DFT results

Within DFT-PBEsol, ThZnPN in #166 is found to have a unit-cell volume (hexagonal axes, Z = 6) of 424.1 Å³ and a volume per atom of 17.67 Å³.

Within DFT (r2SCAN), bismuth niobate (BiNbO₄) in #15 is found to have a unit-cell volume (24 atoms) of 334.6 Å³.

Within DFT-PBEsol, InAl₃As₃P in #6 is found to have a unit-cell volume of 187.5 Å³ and a number of atoms in the cell of 8.

Within PET-OMat-S (machine-learned potential), intermetallic HfZr₃Ni₂ in #99 is found to have a unit-cell volume of 110.3 Å³ and a number of formula units Z of 1.

the barium nickel platinum oxide Ba₂NiPtO₆ in #225 was studied in r2SCAN+U, where its unit-cell volume (40 atoms) equals 524.8 Å³.

Within DFT (r2SCAN), the sodium magnesium aluminum chloride NaMgAlCl₆ in #163 is found to have a unit-cell volume (Z = 2) of 411.5 Å³.

Within hybrid DFT (HSE06), the magnesium cadmium zinc selenide MgCdZnSe₃ in #156 is found to have a unit-cell volume (6 atoms) of 156.8 Å³.

intermetallic CaMg₂Bi₂ in #164 was studied in DFT-PBEsol, where its unit-cell volume (5 atoms) equals 147.4 Å³.

intermetallic CoNi₄ in #12 was studied in MEAM (force field), where its unit-cell volume (10 atoms) equals 109.5 Å³.

Within HISS+SOC, the strontium nickel silicide SrNiSi in #129 is found to have a unit-cell volume of 143.5 Å³, a number of atoms in the cell of 6 and a volume per atom of 23.92 Å³.

Within r2SCAN+rVV10, the palladium telluride PdTe₄ in #53 is found to have a unit-cell volume (Z = 2) of 281.1 Å³.

Within DFT (r2SCAN), intermetallic ScFe₃Rh₄ in #229 is found to have a unit-cell volume (Z = 2) of 225.1 Å³.

Within DFT (r2SCAN), ordered In₀.₅Al₀.₅N in #33 is found to have a unit-cell volume (16 atoms) of 203.5 Å³ and a volume per atom of 12.72 Å³.

Al4P2AsSb in R3m was studied in GFN1-xTB (tight binding), where its unit-cell volume (hexagonal axes, 24 atoms) equals 534.1 Å³ and its volume per atom equals 22.26 Å³.

Within DFT-PBEsol, zinc-blende aluminum phosphide in #216 is found to have a unit-cell volume (Z = 4) of 163.7 Å³ and a volume per atom of 20.47 Å³.

Within r2SCAN+D3(BJ), strontium chloride (SrCl₂) in #62 is found to have a unit-cell volume (Z = 4) of 353.7 Å³.